Compound; Symmetry; Functional; Result
AuCu3-type ThSn3; Pm-3m; r2SCAN with the coupling to phonons; linear specific heat coefficient at the r2SCAN level 11.93 mJ/(mol K²)
trigonal Al3N2P; P3m1; DFT-PBE; Debye temperature from elastic constants 641.6 K